Computed values

We ran r²SCAN on ordered Nb<sub>2</sub>W<sub>2.5</sub>Mo<sub>0.5</sub> (P4/mmm) and found that its energy above the convex hull is 31 meV atom⁻¹, its E<sub>coh</sub> is 7.16 eV atom⁻¹, its DOS at the Fermi level is 0.44 per eV per atom, its unrenormalized Sommerfeld coefficient γ<sub>0</sub> is 5.20 mJ/(mol K²), its ρ is 13.87 g/cc and its ΔH<sub>f</sub> (incl. SOC) is -0.033 eV atom⁻¹.

We ran r²SCAN on Ba<sub>2</sub>CuTaS<sub>6</sub> (barium copper tantalum sulfide) (P-3m1) and found that its energy above the convex hull is 85 meV atom⁻¹, its E<sub>coh</sub> is 4.77 eV atom⁻¹, its DOS at the Fermi level is 0.29 per eV per atom, its unrenormalized Sommerfeld coefficient γ<sub>0</sub> is 6.8 mJ/(mol K²), its ρ is 5.19 g/cc and its ΔH<sub>f</sub> (incl. SOC) is -1.404 eV atom⁻¹.

We ran r²SCAN on Y<sub>6</sub>Mn<sub>2</sub>Ga intermetallic (Immm) and found that its energy above the convex hull is 81 meV atom⁻¹, its E<sub>coh</sub> is 3.91 eV atom⁻¹, its DOS at the Fermi level is 0.80 per eV per atom, its unrenormalized Sommerfeld coefficient γ<sub>0</sub> is 17.01 mJ/(mol K²) and its ρ is 4.93 g/cc.

When Zr5Pt (P4/mmm) is calculated with r²SCAN, the energy above the convex hull is 73 meV atom⁻¹, the E<sub>coh</sub> is 6.04 eV atom⁻¹, the DOS at the Fermi level is 1.09 per eV per atom, the unrenormalized Sommerfeld coefficient γ<sub>0</sub> is 15.42 mJ/(mol K²), the ρ is 8.32 g/cc and the ΔH<sub>f</sub> (incl. SOC) is -0.341 eV atom⁻¹.

When Sc2HfPt2 (P4/mbm) is calculated with r²SCAN, the energy above the convex hull is 117 meV atom⁻¹, the E<sub>coh</sub> is 6.17 eV atom⁻¹, the DOS at the Fermi level is 0.87 per eV per atom, the unrenormalized Sommerfeld coefficient γ<sub>0</sub> is 10.30 mJ/(mol K²), the ρ is 11.19 g/cc and the ΔH<sub>f</sub> (incl. SOC) is -1.003 eV atom⁻¹.

When Sr<sub>2</sub>MgIn intermetallic (Fm-3m) is calculated with r²SCAN, the energy above the convex hull is 36 meV atom⁻¹, the E<sub>coh</sub> is 2.25 eV atom⁻¹, the DOS at the Fermi level is 0.65 per eV per atom, the unrenormalized Sommerfeld coefficient γ<sub>0</sub> is 6.12 mJ/(mol K²) and the ρ is 3.78 g/cc.

We ran r²SCAN on La<sub>2</sub>Ga<sub>3</sub>Ge<sub>2</sub> (lanthanum gallium germanide) (C2/m) and found that its energy above the convex hull is 58 meV atom⁻¹, its E<sub>coh</sub> is 4.14 eV atom⁻¹, its DOS at the Fermi level is 0.36 per eV per atom, its unrenormalized Sommerfeld coefficient γ<sub>0</sub> is 5.88 mJ/(mol K²) and its ρ is 6.53 g/cc.

We ran r²SCAN on Cu4BiP10 (R3m) and found that its energy above the convex hull is 23 meV atom⁻¹, its E<sub>coh</sub> is 3.58 eV atom⁻¹, its DOS at the Fermi level is 0.20 per eV per atom, its unrenormalized Sommerfeld coefficient γ<sub>0</sub> is 7.2 mJ/(mol K²), its ρ is 4.66 g/cc and its ΔH<sub>f</sub> (incl. SOC) is -0.126 eV atom⁻¹.

When Cs<sub>3</sub>Mn<sub>2</sub>I<sub>8</sub> (cesium manganese iodide) (R-3m) is calculated with r²SCAN+U+rVV10, the energy above the convex hull is 76 meV atom⁻¹, the DOS at the Fermi level is 0.54 per eV per atom, the unrenormalized Sommerfeld coefficient γ<sub>0</sub> is 16.4 mJ/(mol K²), the ρ is 4.23 g/cc and the ΔH<sub>f</sub> (incl. SOC) is -1.169 eV atom⁻¹.

When SrCaZnSn intermetallic (F-43m) is calculated with r²SCAN, the energy above the convex hull is 119 meV atom⁻¹, the E<sub>coh</sub> is 2.68 eV atom⁻¹, the DOS at the Fermi level is 0.06 per eV per atom, the unrenormalized Sommerfeld coefficient γ<sub>0</sub> is 0.60 mJ/(mol K²), the ρ is 4.45 g/cc and the ΔH<sub>f</sub> (incl. SOC) is -0.531 eV atom⁻¹.

When NdPtAl intermetallic (Pnma) is calculated with r²SCAN (remark: 4f levels left out), the energy above the convex hull is 0.0 meV atom⁻¹, the DOS at the Fermi level is 0.59 per eV per atom, the unrenormalized Sommerfeld coefficient γ<sub>0</sub> is 4.20 mJ/(mol K²), the ρ is 9.69 g/cc and the ΔH<sub>f</sub> (incl. SOC) is -1.131 eV atom⁻¹.

When BaCaLa intermetallic (P4/nmm) is calculated with r²SCAN, the energy above the convex hull is 34 meV atom⁻¹, the E<sub>coh</sub> is 2.65 eV atom⁻¹, the DOS at the Fermi level is 0.98 per eV per atom, the unrenormalized Sommerfeld coefficient γ<sub>0</sub> is 6.90 mJ/(mol K²) and the ρ is 3.60 g/cc.

When MgCr<sub>7</sub>(SO<sub>4</sub>)<sub>12</sub> (P1) is calculated with r²SCAN+U, the energy above the convex hull is 8 meV atom⁻¹, the DOS at the Fermi level is 0.22 per eV per atom, the unrenormalized Sommerfeld coefficient γ<sub>0</sub> is 34.7 mJ/(mol K²) and the ρ is 3.02 g/cc.

When Mg<sub>5</sub>Ga<sub>6</sub> intermetallic (Cmmm) is calculated with r²SCAN, the energy above the convex hull is 31 meV atom⁻¹, the E<sub>coh</sub> is 2.46 eV atom⁻¹, the DOS at the Fermi level is 0.26 per eV per atom, the unrenormalized Sommerfeld coefficient γ<sub>0</sub> is 6.7 mJ/(mol K²) and the ρ is 4.14 g/cc.

We ran r²SCAN on CaIr<sub>2</sub>Ge<sub>4</sub> (calcium iridium germanide) (Pnma) and found that its energy above the convex hull is 17 meV atom⁻¹, its E<sub>coh</sub> is 5.06 eV atom⁻¹, its DOS at the Fermi level is 0.28 per eV per atom, its unrenormalized Sommerfeld coefficient γ<sub>0</sub> is 4.55 mJ/(mol K²), its ρ is 9.86 g/cc and its ΔH<sub>f</sub> (incl. SOC) is -0.501 eV atom⁻¹.

We ran r²SCAN on MnCoRhAl intermetallic (F-43m) and found that its energy above the convex hull is 104 meV atom⁻¹, its E<sub>coh</sub> is 4.82 eV atom⁻¹, its DOS at the Fermi level is 0.32 per eV per atom, its unrenormalized Sommerfeld coefficient γ<sub>0</sub> is 3.04 mJ/(mol K²) and its ρ is 7.83 g/cc.